Computed values

r2SCAN+U run on NiPtTaO₆ (space group P4₂nm, no. 102) (remark: metallic, and in good metals electrons carry most of the heat) finished: Pugh's ductility index (B/G) = 2.60, longitudinal sound velocity = 5.91 km/s, transverse sound velocity = 2.98 km/s, average sound velocity = 3.34 km/s, characteristic Debye temperature Θ = 447 K, amorphous limit of the lattice thermal conductivity = 1.3 W/(m K)
r2SCAN+U run on FeVF₆ (space group R3̄, no. 148) finished: highest phonon frequency ω_max = 631 1/cm, frequency of the highest longitudinal optical (LO) mode at the Γ point = 622 1/cm, first moment of the normalized phonon density of states = 297 1/cm, Debye temperature θD from the average phonon frequency = 569 K, maximum phonon gap width Δω_max = 35 1/cm, vibrational zero-point energy = 55.2 meV/atom